Calculations on Cmc21 Ge2ON2(110) on Fd-3m Si(110) with r2SCAN+rVV10 with HSE06 band edges yield a band offset VBM(Ge2ON2) − VBM(Si) of -2.51 eV and a band offset CBM(Ge2ON2) − CBM(Si) of 0.832 eV.

With HSE06, we obtain for F-43m InP(110) on I-42d CdSnP2(110) (remark: not checked against measurements) a band offset VBM(InP) − VBM(CdSnP2) of -0.03 eV and a band offset CBM(InP) − CBM(CdSnP2) of 0.15 eV.

Calculations on P21/c Pb2O3(10-1) on Pbam PbZrO3(100), fit 2 with r2SCAN+rVV10 with HSE06 band edges yield a band offset VBM(Pb2O3) − VBM(PbZrO3) of -1.04 eV and a band offset CBM(Pb2O3) − CBM(PbZrO3) of -2.58 eV.

Calculations on β-PbF2(110) grown on orthorhombic barium zinc fluoride (010) with r2SCAN+rVV10 with HSE06 band edges yield a band offset VBM(PbF2) − VBM(BaZnF4) of 1.43 eV and a band offset CBM(PbF2) − CBM(BaZnF4) of -0.310 eV.

Calculations on cubic calcium fluoride (110) grown on cubic magnesium stannide (110) with r2SCAN+rVV10 with HSE06 band edges yield a band offset VBM(CaF2) − VBM(Mg2Sn) of -7.85 eV and a band offset CBM(CaF2) − CBM(Mg2Sn) of 1.60 eV.

With r2SCAN+rVV10 with HSE06 band edges, we obtain for F-43m ZnSe(110) on Fm-3m CrN(100) a band offset VBM(ZnSe) − VBM(CrN) of -0.24 eV and a band offset CBM(ZnSe) − CBM(CrN) of 0.48 eV.

With r2SCAN+rVV10 with HSE06 band edges, we obtain for I4/mmm Rb2HgO2(001) on Pnma SrSnO3(010) a band offset VBM(Rb2HgO2) − VBM(SrSnO3) of -0.952 eV and a band offset CBM(Rb2HgO2) − CBM(SrSnO3) of -1.13 eV.

With r2SCAN+rVV10 with HSE06 band edges, we obtain for Fd-3m Si(111) on P42/mmc PtS(101) a band offset VBM(Si) − VBM(PtS) of 0.0663 eV and a band offset CBM(Si) − CBM(PtS) of -0.385 eV.

With r2SCAN+rVV10 with HSE06 band edges, we obtain for hexagonal indium nitride (11-20) grown on cubic chromium nitride (100) a band offset VBM(InN) − VBM(CrN) of -0.478 eV and a band offset CBM(InN) − CBM(CrN) of -1.41 eV.

Calculations on Pbcn MgNb2O6(100) on Pnma LaYO3(110) with r2SCAN+rVV10 with HSE06 band edges yield a band offset VBM(MgNb2O6) − VBM(LaYO3) of -1.09 eV and a band offset CBM(MgNb2O6) − CBM(LaYO3) of -2.26 eV.

Calculations on I-42d CuInTe2(001) on P-4m2 InGaAs2(100) [zincblende (110)] with r2SCAN+rVV10 with HSE06 band edges yield a band offset VBM(CuInTe2) − VBM(InGaAs2) of 0.14 eV and a band offset CBM(CuInTe2) − CBM(InGaAs2) of 0.42 eV.

With r2SCAN+rVV10 with HSE06 band edges, we obtain for cubic carbon(100) grown on rhombohedral CaPdF6(10-11) a band offset VBM(C) − VBM(CaPdF6) of 2.40 eV and a band offset CBM(C) − CBM(CaPdF6) of 3.27 eV.

With r2SCAN+rVV10, we obtain for tetragonal AlInAs2(112) [zincblende (110)] grown on tetragonal silver indium selenide (110), coincidence cell 2 (remark: not checked against measurements) a band offset VBM(AlInAs2) − VBM(AgInSe2) of 0.17 eV and a band offset CBM(AlInAs2) − CBM(AgInSe2) of 0.95 eV.

With r2SCAN+rVV10 with HSE06 band edges, we obtain for perovskite calcium stannate (010) grown on zinc-blende beryllium telluride (100), coincidence cell 2 a band offset VBM(CaSnO3) − VBM(BeTe) of -3.07 eV and a band offset CBM(CaSnO3) − CBM(BeTe) of -1.25 eV.

With r2SCAN+rVV10 with HSE06 band edges, we obtain for Fm-3m LiH(100) on Fd-3m Ge(100), fit 2 a band offset VBM(LiH) − VBM(Ge) of -1.77 eV and a band offset CBM(LiH) − CBM(Ge) of 1.52 eV.

With r2SCAN+rVV10 with HSE06 band edges, we obtain for tetragonal BST50(110) [perovskite (100)] grown on tetragonal strontium molybdate (001) a band offset VBM(BaSrTi2O6) − VBM(SrMoO4) of 1.86 eV and a band offset CBM(BaSrTi2O6) − CBM(SrMoO4) of -0.0200 eV.

With r2SCAN+rVV10 with HSE06 band edges, we obtain for rhombohedral RbErO2(10-14) grown on half-Heusler LiAlSi(110) (remark: 4f levels left out) a band offset VBM(RbErO2) − VBM(LiAlSi) of -3.08 eV and a band offset CBM(RbErO2) − CBM(LiAlSi) of 1.55 eV.

With r2SCAN+rVV10 with HSE06 band edges, we obtain for hexagonal boron nitride (0001) grown on rhombohedral IGZO(11-20) a band offset VBM(BN) − VBM(InGaZnO4) of -0.0288 eV and a band offset CBM(BN) − CBM(InGaZnO4) of 2.50 eV.

Calculations on cubic aluminum phosphide (111)A grown on cubic gallium arsenide (111)B, coincidence cell 3 with r2SCAN+rVV10 with HSE06 band edges (remark: not checked against measurements) yield a band offset VBM(AlP) − VBM(GaAs) of -1.34 eV.

With r2SCAN+rVV10 with HSE06 band edges, we obtain for Fm-3m LiH(100) on Fm-3m BaS(100) a band offset VBM(LiH) − VBM(BaS) of 0.04 eV and a band offset CBM(LiH) − CBM(BaS) of 0.93 eV.

Calculations on hexagonal boron nitride (0001) grown on tetragonal lead titanate (100) with r2SCAN+rVV10 with HSE06 band edges yield a band offset VBM(BN) − VBM(PbTiO3) of -0.84 eV and a band offset CBM(BN) − CBM(PbTiO3) of 1.82 eV.

Calculations on zinc-blende zinc telluride (111)A grown on trigonal SrMg2As2(0001), coincidence cell 4 with r2SCAN+rVV10 with HSE06 band edges yield a band offset VBM(ZnTe) − VBM(SrMg2As2) of -0.0266 eV and a band offset CBM(ZnTe) − CBM(SrMg2As2) of 0.149 eV.

Calculations on F-43m SiC(110) on P42/mnm CoF2(110) with r2SCAN+rVV10 with HSE06 band edges yield a band offset VBM(SiC) − VBM(CoF2) of 1.17 eV and a band offset CBM(SiC) − CBM(CoF2) of -1.57 eV.

Calculations on cubic sodium fluoride (100) grown on orthorhombic barium titanate (100) with r2SCAN+rVV10 with HSE06 band edges yield a band offset VBM(NaF) − VBM(BaTiO3) of -2.22 eV and a band offset CBM(NaF) − CBM(BaTiO3) of 3.10 eV.